Calculated properties

Q: What does DFT-r2SCAN give for Mg6Sn2Ge [P-3m1]?
A: The E_form is -0.28 eV/atom.

Task: estimate the DFT-r2SCAN result for Ca₂AgAl₆ [C2/m, #12].
Answer: E_form -0.24 eV/atom

Q: What does r²SCAN+rVV10 give for Tl₅I₆ [C2/m, #12]?
A: The E_form is -0.60 eV/atom.

Task: estimate the DFT-r2SCAN result for Al₃B₁₉N₁₆ [P3̄m1, #164].
Answer: E_form -1.12 eV/atom

Task: estimate the DFT-PBEsol result for HfS [F-43m].
Answer: E_form -0.81 eV/atom

Q: What does RPA@r²SCAN give for dizirconium silicide (Zr₂Si) [P6̄2m, #189]?
A: The E_form is -0.74 eV/atom.
Measurements on Zr2Si (CuAl2 type, I4/mcm) find a formation enthalpy of -0.723 eV/atom (298 K).

Task: estimate the vdW-DF-cx result for NbFe4Pd [F-43m] (remark: doubtful: it includes the strain energy of another functional's geometry).
Answer: E_form -0.12 eV/atom

Q: What does DFT-r2SCAN give for Ag₃Mg₂F₇ [I4/mmm, #139]?
A: The E_form is -2.48 eV/atom.

Task: estimate the DFT-r2SCAN result for LaRu [P63/mmc].
Answer: E_form -0.24 eV/atom

Q: What does DFT-PBEsol give for Ba2La2SbAs [Cmcm] (remark: doubtful: it relaxed to a cell whose proportions differ from the given one's by over 8%)?
A: The E_form is -0.92 eV/atom.

Task: estimate the r²SCAN+rVV10 result for ZnInGaTe₄ [I4̄, #82].
Answer: E_form -0.46 eV/atom

Task: estimate the r²SCAN+rVV10 result for Cs₃BiSe₄ [P2₁2₁2₁, #19].
Answer: E_form -1.01 eV/atom

Task: estimate the DFT-r2SCAN result for Ca₁₂MnV₇O₃₂ [P1, #1].
Answer: E_form -3.02 eV/atom

Task: estimate the DFT-r2SCAN result for Sr₃Au₄P₂ [C2/m, #12].
Answer: E_form -0.94 eV/atom

Task: estimate the DFT-r2SCAN result for calcium molybdenum oxide (CaMoO₄) [F4̄3m, #216].
Answer: E_form -2.57 eV/atom
In the lab, CaMoO4 (powellite, tetragonal, I41/a) shows a formation enthalpy of -1546 kJ/mol (298 K).

Q: What does r²SCAN+U give for Ca2MnO3(PO4) [Cm]?
A: The E_form is -2.62 eV/atom.

Q: What does MACE-MPA-0 (machine-learned potential) give for YLuIn₂Al₄ [P4/mmm, #123]?
A: The E_form is -0.36 eV/atom.

Q: What does r²SCAN-L give for ScPtCu2 [P4/mmm]?
A: The E_form is -0.49 eV/atom.

Q: What does r²SCAN+rVV10 give for Se₈S [C2, #5]?
A: The E_form is 0.01 eV/atom.

Task: estimate the DFT (LDA) result for Np₃Tl [Pm3̄m, #221] (remark: doubtful).
Answer: E_form 0.98 eV/atom

Task: estimate the r²SCAN+rVV10 result for Rb₂Li₂P₂Se₆ [C2/m, #12].
Answer: E_form -0.88 eV/atom

Task: estimate the AM05 result for InSnSb2 [R-3m].
Answer: E_form -0.01 eV/atom

Q: What does r²SCAN+U+rVV10 give for Rb₃NaFe₂Cl₈ [C2/m, #12]?
A: The E_form is -1.77 eV/atom.

Q: What does r²SCAN+rVV10 give for La₆NSe₃S₂ [C2/m, #12]?
A: The E_form is -2.21 eV/atom.

Task: estimate the DFT-r2SCAN result for ZnBeScAlO₅ [Pc, #7].
Answer: E_form -2.93 eV/atom

Q: What does DFT-PBEsol give for Zr₂CoPtSi₂ [C2/m, #12]?
A: The E_form is -1.02 eV/atom.

Task: estimate the DFT-r2SCAN result for Ba₂Pd₄ZnSn₃ [P4̄m2, #115].
Answer: E_form -0.70 eV/atom

Task: estimate the DFT-r2SCAN result for La7Ga3N2 [Cmmm].
Answer: E_form -0.85 eV/atom

Q: What does DFT-r2SCAN give for a random alloy of Nb₃Te₀.₂₅Sb₀.₇₅ [Pm3̄n, #223]?
A: The E_form is -0.34 eV/atom.

Q: What does DFT-r2SCAN give for Ni₂PdSi [P4/mmm, #123]?
A: The E_form is -0.35 eV/atom.

Q: What does WC give for Ga₅AlN₄As₂ [P3m1, #156] (remark: doubtful: it includes the strain energy of another functional's geometry)?
A: The E_form is -0.40 eV/atom.

Q: What does DFT-r2SCAN give for In₅AlP₅Sb [P3m1, #156]?
A: The E_form is -0.35 eV/atom.